Computed values

HSE06 + SOC run on trigonal Mo2AlCsO8 in P-3m1, electrons as charge carriers finished: thermoelectric power at 900 K and a carrier density of 1e+18 cm⁻³ = -834 uV/K, thermoelectric power at 900 K and a carrier density of 1e+19 cm⁻³ = -636 uV/K, thermoelectric power at 900 K and a carrier density of 1e+20 cm⁻³ = -438 uV/K, thermoelectric power at 900 K and a carrier density of 1e+21 cm⁻³ = -238 uV/K
r2SCAN + SOC run on monoclinic Ba2GeSe2S2 in P21/m, valence-band holes finished: thermoelectric power at 900 K and a carrier density of 1e+18 cm⁻³ = 666 uV/K, thermoelectric power at 900 K and a carrier density of 1e+19 cm⁻³ = 468 uV/K, thermoelectric power at 900 K and a carrier density of 1e+20 cm⁻³ = 273 uV/K, thermoelectric power at 900 K and a carrier density of 1e+21 cm⁻³ = 103 uV/K